Q: What does r²SCAN give for monoclinic Ca₂YNi₄Ga₂ (C2/m)?
A: The Ca 3d projected DOS at the Fermi level (states/eV per Ca atom) is 0.32, the Y 4d projected DOS at the Fermi level (states/eV per Y atom) is 0.65, the Ni 3d projected DOS at the Fermi level (states/eV per Ni atom) is 0.54, the Ga 4s projected DOS at the Fermi level (states/eV per Ga atom) is 0.041 and the Ga 4p projected DOS at the Fermi level (states/eV per Ga atom) is 0.63.

Task: estimate the r²SCAN result for hexagonal SrIn₂N₂ (P6₃/mmc).
Answer: energy above the hull (EAH) 0.0 meV atom⁻¹, energy of cohesion 3.70 eV atom⁻¹ and volumetric mass density 6.52 g/cc